Task: estimate the r2SCAN+rVV10 result for Ta2WTe2Se4 in P3m1.
Answer: density of electronic states at εF 0.34 per eV per atom

Q: What does r2SCAN+rVV10 give for NaCl(100) covered by ZrPtGe(001), coincidence cell 2?
A: The shortest film–substrate distance is 2.66 Å and the interface dipole potential is 1.40 eV.

Task: estimate the DFT (r2SCAN) result for CsZr2(AsO4)3 in R-3c.
Answer: Pugh ratio (K/G) 2.20, longitudinal speed of sound 5.94 km/s, shear wave velocity 3.16 km/s, mean sound speed 3.53 km/s, Debye temperature θD 413 K and lower limit of lattice thermal conductivity 1.1 W/mK

Task: estimate the DFT (r2SCAN) result for the (01-18) surface of Zn2SeS in R3m (ending in Zn2SeS over Zn2SeS, from the bulk band edges).
Answer: E_vac − E_VBM 5.96 eV

Task: estimate the DD-r2SCANH with spin-orbit coupling result for Zr2ON2 in C2/m.
Answer: calculated energy band gap 3.05 eV

Q: What does r2SCAN+U give for MgZnV4O10 in Amm2?
A: The mh* along b is 2.2 m_e.

Task: estimate the r2SCAN+rVV10 result for Ti3Te2 in I4/mmm.
Answer: Ti 3d PDOS at EF (states/eV/Ti atom) 1.02, Te 5s PDOS at EF (states/eV/Te atom) 0.013 and Te 5p PDOS at EF (states/eV/Te atom) 0.092

Task: estimate the DFT (r2SCAN) result for YGa4AlP6 in P3m1 (remark: without LO-TO splitting).
Answer: highest-frequency Γ mode without LO–TO splitting 441 cm-1